Within r2SCAN+U, CaCoSi2O6 in C2/c is found to have a calculated band gap Eg of 3.65 eV.
Pd7La3Sb4 in C2/m was studied in r2SCAN meta-GGA, where its calculated band gap Eg equals 0.00 eV.